With r2SCAN+D4, we obtain for CsHgBrI2 (space group No. 11) (remark: doubtful) a hole effective mass (harmonic mean over directions) of 1.999 mₑ. With r2SCAN+rVV10 and r2SCAN, we obtain for ordered Ga0.875Al0.125Sb (space group No. 216) a longitudinal piezoelectric e constant maximised over direction of 0.23 C/m2, a maximum longitudinal piezoelectric strain coefficient of 2.7 pC/N, a maximum shear piezoelectric coefficient d of 4.6 pC/N, an absolute value of the hydrostatic piezoelectric charge coefficient of 0.0 pC/N, a highest longitudinal piezoelectric coefficient g of 19.2 mV m/N and a max. coupling kt² of 0.3 %. With r2SCAN shifted to the HSE06 gap, we obtain for Cd2MnS3 (space group No. 8) a calculated E_onset − Eg of 0.06 eV, a lowest photon energy with direct absorption coefficient α_dir ≥ 10 μm⁻¹ of 3.73 eV, an absorption coefficient at 589 nm from direct transitions of 0.00 per μm and an ideal solar cell efficiency η (thickness L = 0.5 μm, direct absorption) of 9.4 %. Calculations on Hf2TeS6 (space group No. 12) with r2SCAN+rVV10 yield an in-plane electron effective mass of 0.48 mₑ, a m*_DOS (electrons) of 1.6 mₑ, an effective density of states for electrons at T = 300 K of 5e+19 per cm³, a splitting between the lowest and second-lowest conduction bands of 0.46 eV, an effective mass of holes of 1.2 mₑ and an in-plane hole effective mass of 1.0 mₑ. With r2SCAN+U, we obtain for MgW4O12 (space group No. 1) (remark: without LO-TO splitting) a maximum zone-center phonon frequency (no LO-TO splitting) of 969 cm-1. With DFT (r2SCAN), we obtain for Nb2NiRh3 (space group No. 65) a 4d orbital population per Nb atom (occupied states) of 4.1, an occupied Nb 4d band centre relative to EF of -3.44 eV, a 3d orbital population per Ni atom (occupied states) of 8.8, an occupied Ni 3d band centre relative to EF of -2.32 eV, a 4d orbital population per Rh atom (occupied states) of 8.2 and an occupied Rh 4d band centre relative to EF of -3.46 eV. Calculations on silver phosphate (space group No. 15) with HSE06+SOC yield a S_undoped(900 K) of -615 μV/K. With hybrid DFT (HSE06), we obtain for VMoFe2As4 (space group No. 6) an electronic density of states near the Fermi level (within about 0.2 eV) of 0.276 states/eV per atom, a spin polarization P close to the Fermi level of 29.96 % and a maximum site-projected spin moment of 3.008 Bohr magnetons.